First-principles data

cubic Sr8CaCu4Re3O24 (Pm-3m) | r²SCAN+U | cell volume V: 510.4 Å³ | number of formula units Z: 1
orthorhombic In3Ga2As3Sb2 (F222) | PBEsol (remark: doubtful: it relaxed to a cell whose proportions differ from the given one's by over 8%) | cell volume V: 1136 Å³ | number of formula units Z: 4
C2H4N8O2Zn (C2/c) | r²SCAN+rVV10 | cell volume V: 660.3 Å³ | number of atoms in the cell: 68
tetragonal BiOS (I4/mmm) | vdW-DF3-opt2 | cell volume V: 226.7 Å³ | number of atoms in the cell: 12 | volume per atom: 18.89 Å³
monoclinic MgMn6O12 (Cc) | r²SCAN+U | cell volume V: 787.4 Å³ | number of atoms in the cell: 76
trigonal ZrSiC2 (P3m1) | PET-OMat-S+D3(BJ) (machine-learned potential) | cell volume V (12 atoms): 157.8 Å³
tetragonal Ga4AlP5 (I-4m2) | PET-OMAD-S (machine-learned potential) | cell volume V: 403.6 Å³ | number of formula units Z: 2
tetragonal Ti4WCu3 (P4/mmm) | r²SCAN | cell volume V: 119.0 Å³ | number of formula units Z: 1 | volume per atom: 14.88 Å³
CrIrCo2 (Cmcm) | PET-OMat-S (machine-learned potential) | cell volume V (Z = 4): 186.2 Å³
trigonal W3Si5C8 (P3m1) | SevenNet-l3i5 (machine-learned potential) | cell volume V: 181.1 Å³ | number of formula units Z: 1 | volume per atom: 11.32 Å³
tetragonal RaThBr6 (P42/mcm) | r²SCAN+rVV10 | cell volume V: 627.2 Å³ | number of formula units Z: 2
tetragonal NbNi8 (I4/mmm) | PBEsol | cell volume V (Z = 2): 198.5 Å³ | volume per atom: 11.03 Å³
InAlSb2 (P3m1) | PET-OMat-S (machine-learned potential) | cell volume V: 133.1 Å³ | number of formula units Z: 1
HfZrRuCo (F-43m) | r²SCAN | cell volume V (16 atoms): 267.3 Å³ | volume per atom: 16.70 Å³
rhombohedral PbCd5Te6 (R3) | optPBE-vdW | cell volume V (hexagonal axes): 1388 Å³ | number of atoms in the cell: 36
In3GaSe3S (Cm) | PBEsol+D3(BJ) | cell volume V: 420.8 Å³ | number of atoms in the cell: 16
rhombohedral TiZr2Zn (R-3m) | PBE | cell volume V (hexagonal axes, 12 atoms): 233.8 Å³
hexagonal In3AsO4 (P63) | HSE06 | cell volume V: 335.0 Å³ | number of formula units Z: 2
LaScO3 (R-3c) | PW91 | cell volume V (hexagonal axes): 405.8 Å³ | number of atoms in the cell: 30
α-Sn (Fd-3m) | HISS | cell volume V (8 atoms): 275.8 Å³
In2GaAlN4 (Fmm2) | PBE | cell volume V: 860.7 Å³ | number of formula units Z: 8
tetragonal SiO2 (I-42d) | PBE | cell volume V (36 atoms): 411.1 Å³ | volume per atom: 11.42 Å³
monoclinic Mg5ZnSe6 (Cm) | r²SCAN+D3(BJ) | cell volume V: 606.4 Å³ | number of atoms in the cell: 24
orthorhombic CaLuNO (Pmma) | r²SCAN+D4 | cell volume V (8 atoms): 127.4 Å³